First-principles data

ScSb3Se3Te3 (Cm) / GGA-PBE / cell volume (20 atoms): 667.2 Å³
Sn7Ge6PbSi2 (Pm) / SevenNet-l3i5 (machine-learned potential) / cell volume (16 atoms): 467.9 Å³ / volume per atom: 29.24 Å³
calcium iridium gallium nitride Ca2IrGaN (P4/mmm) / GGA-PBEsol / cell volume: 92.25 Å³ / number of atoms in the cell: 5
Ga6NP4As (R3) / LC-ωPBE / cell volume (hexagonal axes, 36 atoms): 651.2 Å³
gallium aluminum antimonide Ga2AlSb3 (P3m1) / MACE-MPA-0+D3(BJ) (machine-learned potential) / cell volume (Z = 2): 345.3 Å³ / volume per atom: 28.77 Å³
W-Mn-Rh compound WMnRh6 (P4/mmm) / r²SCAN / cell volume: 111.9 Å³ / number of formula units Z: 1
K-Ce-Ga compound KCeGa8 (P4/mmm) / r²SCAN / cell volume: 205.7 Å³ / number of formula units Z: 1
Zr2PtCo3Si4 (P-4m2) / GGA-PBEsol / cell volume: 137.4 Å³ / number of atoms in the cell: 10 / volume per atom: 13.74 Å³
Mn2SnF6 (P-31m) / r²SCAN / cell volume: 134.7 Å³ / number of atoms in the cell: 9 / volume per atom: 14.97 Å³
Al3InBAs5 (Cm) / HSE / cell volume: 434.4 Å³ / number of atoms in the cell: 20 / volume per atom: 21.72 Å³
Co-Zn-Pb compound Co3Zn2Pb (P-3m1) / PET-OMat-S (machine-learned potential) / cell volume: 81.14 Å³ / number of atoms in the cell: 6
chromium platinum fluoride CrPtF6 (P-31c) / r²SCAN / cell volume (Z = 2): 193.4 Å³ / volume per atom: 12.09 Å³